Computed values

[r²SCAN] rhombohedral In2ScBiO6 (R3): K_0 = 157 GPa
[r²SCAN] orthorhombic GaMoNb3 (Imma): D(E_F) = 0.57 per eV per atom
[r2SCAN+rVV10] Sc6SbS4 (Cmcm): V/N = 19 A^3/atom
[r2SCAN+U] triclinic K2Fe(SO4)2·2H2O (P-1): C45 = 0.6 GPa, C46 = 1.6 GPa, C56 = 7.2 GPa
[r2SCAN with HSE06 band edges] AgCuAl2Se4 (I-42m), interstitial H, in the growth that favours it most: defect formation enthalpy with the Fermi energy at midgap = 1.83 eV
[r2SCAN+rVV10] monoclinic C8H16I4O4U (P2_1/c): modulus of the U atomic spin moment with SO coupling = 1.74 μB
[HSE] cubic nickel monoxide (NiO) (Fm-3m): largest local moment = 1.68 μB, net magnetization = 0.00 T, energy change from FM to the most stable non-FM ordering = -107 meV per magnetic atom [measured: ordered moment = 2 μB (for Ni, bulk)]
[r²SCAN] RbCuPdS5 (P21/m): V_zz(Rb) = 1.94 ×10²¹ V/m², asymmetry parameter of the electric field gradient at Rb = 0.10, modulus of the rubidium nuclear quadrupole coupling e²Qq/h = 6.25 MHz, highest nuclear quadrupole resonance frequency of rubidium = 3.13 MHz, V_zz(Cu) = 2.41 ×10²¹ V/m², asymmetry parameter of the electric field gradient at Cu = 0.08